First-principles data

Formula & Symmetry & Theory & Result \\
\hline
NaSbSe$_2$ & No. 6 & r2SCAN & volume of the conventional unit cell (4 atoms) 109.2 Å³ \\
In$_3$Al$_4$P$_7$ & No. 160 & r2SCAN & volume of the conventional unit cell (hexagonal axes, 42 atoms) 952.0 Å³; volume per atom 22.67 Å³ \\